Calculated properties

ZrW3 (Immm) / DFT-r2SCAN / unit-cell volume (8 atoms): 137.3 Å³
Cs4SnPb3Br12 (Im-3m) / DFT-PBEsol / unit-cell volume (40 atoms): 1598 Å³
NiCu4Al5 (P4/mmm) / PET-OMat-S (machine-learned potential) / unit-cell volume: 129.5 Å³ / number of formula units Z: 1
KCdF$_{2}$Br (P4/mmm) / SCAN+rVV10 / unit-cell volume (5 atoms): 107.5 Å³ / volume per atom: 21.50 Å³